First-principles data

Compound, Symmetry, Functional, Formation energy [eV atom⁻¹]
intermetallic Rh2TiSn, I4/mmm, "r²SCAN, corrected for spin-orbit coupling", -0.78
intermetallic NbMnPd4, C2/m, r²SCAN, -0.40